First-principles data

When CaNi3(P2O7)2 [P21/c] is calculated with r2SCAN+U, the P–O nearest-neighbor distance is 1.51 angstrom, the Ni–O nearest-neighbor distance is 2.04 angstrom and the Ca–O nearest-neighbor distance is 2.43 angstrom.
When Fe<sub>7</sub>Co [#65] is calculated with r2SCAN, the Fe–Co nearest-neighbor distance is 2.45 angstrom and the shortest Fe–Fe distance is 2.47 angstrom.